- V2In (I4/mmm): r2SCAN+rVV10 density of states within about 0.2 eV of the Fermi level 0.634 states/eV per atom, mean Fermi velocity 3.799 10⁵ m/s, Drude plasma energy (mean over directions) 4.190 eV, Drude plasma energy (in the basal plane) 4.913 eV, Drude plasma energy (along c) 2.096 eV, resistivity times mean free path, ρλ (mean over directions) 12.17 10⁻¹⁶ Ω m²
- AuInS<sub>2</sub> (P-4m2, No. 115): PBEsol volume 24 Å³ per atom
- Sc<sub>2</sub>ZrNiIr<sub>2</sub>Al<sub>3</sub> (Amm2, No. 38): r²SCAN electrons per atom (filled shells, Ir 5d) 8.1, band centre from the Fermi level (filled shells, Ir 5d) -3.03 eV, electrons per atom (filled shells, Al 3p) 2.3, band centre from the Fermi level (filled shells, Al 3p) -3.21 eV
- Dy<sub>4</sub>Sb<sub>3</sub> (I-43d, No. 220): r2SCAN+rVV10 interband ε2 (0.5 eV) 83, interband ε2 (0.75 eV) 14, interband ε2 (1 eV) 12, interband ε2 (1.25 eV) 17, interband ε2 (1.5 eV) 14, interband ε2 (2 eV) 10
- cotunnite-type CaF<sub>2</sub>: r²SCAN strongest infrared line 205 cm-1, strongest infrared line's intensity 205 km/mol, total infrared intensity 850 km/mol, highest polar longitudinal frequency 511 cm-1 [experiment: CaF2 (Fm-3m): zone-centre LO phonon 479 cm⁻¹]
- beta-Li<sub>3</sub>TaO<sub>4</sub> (C2/c, No. 15): r²SCAN rms displacement along one axis at 0 K (Li) 0.088 Å, rms displacement along one axis at 0 K (Ta) 0.028 Å, rms displacement along one axis at 0 K (O) 0.054 Å
- tetragonal zircon BiVO<sub>4</sub> (I4<sub>1</sub>/amd, No. 141): r2SCANh isotropic shear modulus 38.9 GPa, isotropic Young's modulus 106 GPa, isotropic Poisson's ratio 0.362, elastic constant C11 210 GPa, elastic constant C12 48.8 GPa, elastic constant C13 93.8 GPa
- Sr<sub>2</sub>CdBiAs (Cmc2<sub>1</sub>, No. 36): r2SCAN+rVV10 calculated least direct gap with spin-orbit coupling 0.28 eV
- CaV<sub>2</sub>O<sub>6</sub> (C2/m, No. 12), nickel at the vanadium position: HSE06 transition level above valence band (+2/+1) 0.56 eV, transition level below conduction band (+2/+1) 3.95 eV, transition level above valence band (+1/0) 1.21 eV, transition level below conduction band (+1/0) 3.30 eV, transition level above valence band (0/-1) 3.33 eV, transition level below conduction band (0/-1) 1.17 eV
- La<sub>2</sub>Ag<sub>2</sub>O<sub>2</sub>SeS (P4mm, No. 99): r²SCAN mean Bader charge (Ag) 0.28 e, mean Bader charge (La) 2.06 e, mean Bader charge (O) -1.34 e, mean Bader charge (Se) -0.96 e, mean Bader charge (S) -1.04 e
- Li<sub>3</sub>MgHg<sub>2</sub> (P-3m1, No. 164): r²SCAN volume 18 Å³ per atom
- Ca<sub>2</sub>Pd<sub>3</sub>ZnGe<sub>4</sub> (P-4m2, No. 115): r²SCAN wavelength (dip in reflectance) 420 nm, reflectance (dip in reflectance) 30 %